First-principles data

DFT-r2SCAN gives Mo 3d in molybdenite (molybdenum disulfide) (P6₃/mmc) (reference: molybdenum, in space group 229) an electron binding energy with the valence band edge E_v taken as zero of 228.71 eV, a core-level shift (CLS) of 0.81 eV, an initial-state component of the XPS chemical shift of 0.54 eV and a core-hole screening contribution to the binding energy shift of 0.27 eV.
DFT-r2SCAN gives the Te 3d core level of tetradymite (Bi2Te2S) (R-3m) (reference: NiTe2, in space group 164) an electron binding energy with the valence band edge E_v taken as zero of 572.08 eV, a core-level shift (CLS) of -0.54 eV, an initial-state component of the XPS chemical shift of -0.99 eV and a core-hole screening contribution to the binding energy shift of 0.45 eV.
DFT-r2SCAN gives As 3d in lanthanum diarsenide (Cc) (reference: arsenic, in space group 166) an electron binding energy with the valence band edge E_v taken as zero of 40.08 eV, a core-level shift (CLS) of -1.62 eV, an initial-state component of the XPS chemical shift of -1.73 eV and a core-hole screening contribution to the binding energy shift of 0.11 eV.
DFT-HSE06 predicts that O 1s in tetragonal perovskite lead titanate has an electron binding energy with the valence band edge E_v taken as zero of 527.34 eV.
DFT-r2SCAN predicts that Sr 3d in Ba₃SrTi₄O₁₂ (I4mm) (reference: strontium, in space group 225) has an electron binding energy with the valence band edge E_v taken as zero of 131.62 eV, a core-level shift (CLS) of -2.58 eV, an initial-state component of the XPS chemical shift of -4.15 eV and a core-hole screening contribution to the binding energy shift of 1.57 eV.
DFT-HSE06 gives Bi 4f7/2 in monoclinic bismuth scandate an electron binding energy with the valence band edge E_v taken as zero of 155.26 eV.
DFT-r2SCAN predicts that the Ta 4f core level of CaTa2O6 (Pnma) (reference: tantalum, in space group 229) has an electron binding energy with the valence band edge E_v taken as zero of 23.24 eV, a core-level shift (CLS) of 1.64 eV, an initial-state component of the XPS chemical shift of -0.21 eV and a core-hole screening contribution to the binding energy shift of 1.85 eV.
DFT-HSE06 predicts that the La 3d5/2 core level of rhombohedral LaAlO3 (R-3c) has an electron binding energy with the valence band edge E_v taken as zero of 827.34 eV.
DFT-HSE06 gives the K 2p3/2 core level of KInO (C2/m) an electron binding energy with the valence band edge E_v taken as zero of 292.50 eV.
DFT-r2SCAN gives W 4f in tungsten trioxide (Pbcm) (reference: tungsten, in space group 229) an electron binding energy with the valence band edge E_v taken as zero of 33.30 eV, a core-level shift (CLS) of 1.90 eV, an initial-state component of the XPS chemical shift of 0.42 eV and a core-hole screening contribution to the binding energy shift of 1.48 eV.
DFT-HSE06 gives the N 1s core level of InAl7N8 (Cm) an electron binding energy with the valence band edge E_v taken as zero of 393.93 eV.
DFT-r2SCAN predicts that P 2p in PNF₂ (Cmc2₁) (reference: CoP, in space group 62) has an electron binding energy with the valence band edge E_v taken as zero of 132.36 eV, a core-level shift (CLS) of 2.86 eV, an initial-state component of the XPS chemical shift of -0.19 eV and a core-hole screening contribution to the binding energy shift of 3.05 eV.
DFT-HSE06 predicts that N 1s in lutetium carbodiimide (R3̄c) has an electron binding energy with the valence band edge E_v taken as zero of 395.22 eV.
DFT-HSE06 gives Sb 3d5/2 in chalcopyrite-type zinc tin antimonide an electron binding energy with the valence band edge E_v taken as zero of 525.05 eV.
DFT-HSE06 gives Cu 2p3/2 in stannite-type Cu₂CdSnTe₄ an electron binding energy with the valence band edge E_v taken as zero of 930.04 eV.
DFT-HSE06 predicts that O 1s in Gd₃BiO₃ (C2/m) has an electron binding energy with the valence band edge E_v taken as zero of 530.20 eV.
DFT-HSE06 gives Ca 2p3/2 in double perovskite Ca₂TiSiO₆ an electron binding energy with the valence band edge E_v taken as zero of 343.90 eV.
DFT-HSE06 predicts that Bi 4f7/2 in BiTa₇O₁₉ (P6̄c2) has an electron binding energy with the valence band edge E_v taken as zero of 155.51 eV.
DFT-HSE06 gives S 2p3/2 in titanium disulfide (R3̄m) an electron binding energy with the valence band edge E_v taken as zero of 160.42 eV.
DFT-HSE06 predicts that O 1s in Y₇ScO₁₂ (C2/c) has an electron binding energy with the valence band edge E_v taken as zero of 526.00 eV.
DFT-HSE06 predicts that Cu 2p3/2 in kesterite-type CZTS has an electron binding energy with the valence band edge E_v taken as zero of 929.45 eV.
DFT-HSE06 gives the Ge 3d5/2 core level of alpha-Ga4GeO8 (C2/m) an electron binding energy with the valence band edge E_v taken as zero of 28.36 eV.
DFT-r2SCAN predicts that the Cu 2p core level of Cu2AlBS4 (I-4) (reference: copper, in space group 225) has an electron binding energy with the valence band edge E_v taken as zero of 932.40 eV, a core-level shift (CLS) of -0.30 eV, an initial-state component of the XPS chemical shift of -1.39 eV and a core-hole screening contribution to the binding energy shift of 1.09 eV.
DFT-HSE06 predicts that Ti 2p3/2 in Ba₃TiO₅ (I4/mcm) has an electron binding energy with the valence band edge E_v taken as zero of 455.01 eV.
DFT-HSE06 gives P 2p3/2 in AgTa(PO₄)₂ (C2/m) an electron binding energy with the valence band edge E_v taken as zero of 131.37 eV.
DFT-r2SCAN gives O 1s in KSbO3-type potassium bismuthate (reference: IrO2, in space group 136) an electron binding energy with the valence band edge E_v taken as zero of 527.50 eV, a core-level shift (CLS) of -2.50 eV, an initial-state component of the XPS chemical shift of -3.42 eV and a core-hole screening contribution to the binding energy shift of 0.91 eV.
DFT-r2SCAN gives N 1s in GaAlN₂ (Pmc2₁) (reference: TiN, in space group 225) an electron binding energy with the valence band edge E_v taken as zero of 395.15 eV, a core-level shift (CLS) of -2.02 eV, an initial-state component of the XPS chemical shift of -3.25 eV and a core-hole screening contribution to the binding energy shift of 1.23 eV.
DFT-r2SCAN gives O 1s in γ-manganese dioxide (C2/m) (reference: IrO2, in space group 136) an electron binding energy with the valence band edge E_v taken as zero of 528.73 eV, a core-level shift (CLS) of -1.27 eV, an initial-state component of the XPS chemical shift of -1.82 eV and a core-hole screening contribution to the binding energy shift of 0.55 eV.
DFT-r2SCAN gives Ba 3d in Ba₂SrWO₆ (R3̄) (reference: barium, in space group 229) an electron binding energy with the valence band edge E_v taken as zero of 778.27 eV, a core-level shift (CLS) of -2.23 eV, an initial-state component of the XPS chemical shift of -4.06 eV and a core-hole screening contribution to the binding energy shift of 1.84 eV.
DFT-HSE06 gives In 3d5/2 in In₂TeS₂ (I4₁md) an electron binding energy with the valence band edge E_v taken as zero of 441.21 eV.
DFT-r2SCAN gives the Pt 4f core level of PtS (P42/mmc) (reference: platinum, in space group 225) an electron binding energy with the valence band edge E_v taken as zero of 71.85 eV, a core-level shift (CLS) of 0.78 eV, an initial-state component of the XPS chemical shift of -0.42 eV and a core-hole screening contribution to the binding energy shift of 1.20 eV.
DFT-r2SCAN gives Mo 3d in Mg₃MoN₄ (Pmn2₁) (reference: molybdenum, in space group 229) an electron binding energy with the valence band edge E_v taken as zero of 228.73 eV, a core-level shift (CLS) of 0.83 eV, an initial-state component of the XPS chemical shift of -0.59 eV and a core-hole screening contribution to the binding energy shift of 1.42 eV.